{"formula": "C11H12O4", "sg": "P-1", "xc": "r2SCAN+rVV10 shifted to the HSE06 gap", "static refractive index n(0)": 1.70, "optical permittivity ε_opt": 2.88, "index of refraction at 589 nm": 1.73, "birefringence Δn at long wavelengths": 0.259, "double refraction for 589 nm light": 0.295, "V_d": 25}
{"formula": "CmOBr", "sg": "P4/nmm", "xc": "r2SCAN+rVV10 shifted to the HSE06 gap", "static refractive index n(0)": 2.10, "optical permittivity ε_opt": 4.39, "index of refraction at 589 nm": 2.14, "birefringence Δn at long wavelengths": 0.069, "double refraction for 589 nm light": 0.074, "V_d": 37}
{"formula": "Fr3H2F", "sg": "Immm", "xc": "r2SCAN+rVV10 shifted to the HSE06 gap", "static refractive index n(0)": 1.75, "optical permittivity ε_opt": 3.06, "index of refraction at 589 nm": 1.80, "birefringence Δn at long wavelengths": 0.016, "double refraction for 589 nm light": 0.021, "V_d": 18}
{"formula": "Rb2K3TlF6", "sg": "C2/m", "xc": "r2SCAN shifted to the HSE06 gap", "static refractive index n(0)": 1.54, "optical permittivity ε_opt": 2.36, "index of refraction at 589 nm": 1.55, "birefringence Δn at long wavelengths": 0.013, "double refraction for 589 nm light": 0.017, "V_d": 41}
{"formula": "AgPdGaF6", "sg": "P42nm", "xc": "r2SCAN shifted to the HSE06 gap", "static refractive index n(0)": 1.68, "optical permittivity ε_opt": 2.84, "index of refraction at 589 nm": 1.80, "birefringence Δn at long wavelengths": 0.036, "double refraction for 589 nm light": 0.052, "optical absorption edge at 1 μm⁻¹ (direct transitions only) [eV]": 2.65}
{"formula": "FrBeF3", "sg": "Pnma", "xc": "r2SCAN shifted to the HSE06 gap", "static refractive index n(0)": 1.45, "optical permittivity ε_opt": 2.11, "index of refraction at 589 nm": 1.46, "birefringence Δn at long wavelengths": 0.010, "double refraction for 589 nm light": 0.011, "V_d": 93}
{"formula": "K4PtAs2", "sg": "R-3m", "xc": "r2SCAN+rVV10 shifted to the HSE06 gap", "static refractive index n(0)": 2.68, "optical permittivity ε_opt": 7.20, "birefringence Δn at long wavelengths": 1.138, "double refraction for 589 nm light": 0.874, "optical absorption edge at 1 μm⁻¹ (direct transitions only) [eV]": 0.95, "calculated E_onset − E_g [eV]": 0.15}
{"formula": "K8P2S", "sg": "Immm", "xc": "r2SCAN+rVV10 shifted to the HSE06 gap", "static refractive index n(0)": 2.23, "optical permittivity ε_opt": 4.96, "index of refraction at 589 nm": 2.55, "birefringence Δn at long wavelengths": 0.067, "double refraction for 589 nm light": 0.353, "optical absorption edge at 1 μm⁻¹ (direct transitions only) [eV]": 1.51}
{"formula": "Ag3PS3", "sg": "R3c", "xc": "r2SCAN shifted to the HSE06 gap", "static refractive index n(0)": 2.63, "optical permittivity ε_opt": 6.93, "index of refraction at 589 nm": 2.86, "birefringence Δn at long wavelengths": 0.178, "double refraction for 589 nm light": 0.237, "optical absorption edge at 1 μm⁻¹ (direct transitions only) [eV]": 2.75}
{"formula": "Tm3AuO6", "sg": "P-1", "xc": "r2SCAN shifted to the HSE06 gap", "static refractive index n(0)": 2.10, "optical permittivity ε_opt": 4.39, "index of refraction at 589 nm": 2.15, "birefringence Δn at long wavelengths": 0.283, "double refraction for 589 nm light": 0.333, "V_d": 25}
{"formula": "actinium(III) chloride (AcCl3)", "sg": "P63/m", "xc": "r2SCAN+rVV10 shifted to the HSE06 gap", "static refractive index n(0)": 1.83, "optical permittivity ε_opt": 3.37, "index of refraction at 589 nm": 1.86, "birefringence Δn at long wavelengths": 0.028, "double refraction for 589 nm light": 0.030, "V_d": 45}
{"formula": "CsGdO2", "sg": "R-3m", "xc": "r2SCAN shifted to the HSE06 gap", "static refractive index n(0)": 1.93, "optical permittivity ε_opt": 3.74, "index of refraction at 589 nm": 1.97, "birefringence Δn at long wavelengths": 0.058, "double refraction for 589 nm light": 0.061, "V_d": 36}
{"formula": "Tl3Tb2ErSe6", "sg": "C2/m", "xc": "r2SCAN+rVV10 shifted to the HSE06 gap", "static refractive index n(0)": 2.74, "optical permittivity ε_opt": 7.50, "index of refraction at 589 nm": 2.99, "birefringence Δn at long wavelengths": 0.094, "double refraction for 589 nm light": 0.121, "optical absorption edge at 1 μm⁻¹ (direct transitions only) [eV]": 2.86}
{"formula": "Li2TlAsS4", "sg": "I-42m", "xc": "r2SCAN shifted to the HSE06 gap", "static refractive index n(0)": 2.36, "optical permittivity ε_opt": 5.57, "index of refraction at 589 nm": 2.53, "birefringence Δn at long wavelengths": 0.054, "double refraction for 589 nm light": 0.067, "optical absorption edge at 1 μm⁻¹ (direct transitions only) [eV]": 2.46}
{"formula": "Cs4Mn2PdF12", "sg": "I41/amd", "xc": "r2SCAN+U shifted to the HSE06 gap", "static refractive index n(0)": 1.59, "optical permittivity ε_opt": 2.52, "index of refraction at 589 nm": 1.61, "birefringence Δn at long wavelengths": 0.022, "double refraction for 589 nm light": 0.024, "V_d": 30}
{"formula": "Sr3CaBr8", "sg": "R-3m", "xc": "r2SCAN+rVV10 shifted to the HSE06 gap", "static refractive index n(0)": 1.75, "optical permittivity ε_opt": 3.05, "index of refraction at 589 nm": 1.78, "birefringence Δn at long wavelengths": 0.030, "double refraction for 589 nm light": 0.031, "V_d": 35}